Q: What does HSE06 give for tetragonal GeRu2Zr (P4/mmm)?
A: The unit cell volume (4 atoms) is 60.09 Å³.

Task: estimate the PET-OMat-S (machine-learned potential) result for Hg4CdSe2Te3 (Imm2).
Answer: conventional cell volume 685.2 Å³, number of atoms in the cell 20 and volume per atom 34.26 Å³

Q: What does PBEsol give for zinc-blende tantalum(III) nitride?
A: The volume of the unit cell is 104.8 Å³ and the number of formula units Z is 4.

Task: estimate the PET-OMAD-S (machine-learned potential) result for orthorhombic MoN2Ta (Imm2).
Answer: conventional cell volume 163.7 Å³ and number of atoms in the cell 16

Q: What does vdW-DF-C09 give for cubic CrCuNb2 (Fm-3m)?
A: The unit cell volume (16 atoms) is 234.2 Å³.

Task: estimate the GFN1-xTB (tight binding) result for tetragonal TiSe2 (titanium(IV) selenide) (P42/nmc) (remark: doubtful).
Answer: unit cell volume 117.1 Å³ and number of formula units Z 2

Task: estimate the PBEsol result for monoclinic AgAuIn4Sn4 (C2).
Answer: cell volume V 488.1 Å³ and number of formula units Z 2

Q: What does r²SCAN give for orthorhombic ClEuO2Sb (Cmcm)?
A: The cell volume is 367.6 Å³ and the number of formula units Z is 4.